Task: estimate the r²SCAN+rVV10 result for rhombohedral Cs$_2$Ba$_4$Zn$_5$Sn$_{29}$ [R3, #146].
Answer: cell volume (hexagonal axes) 3868 Å³ and number of atoms in the cell 120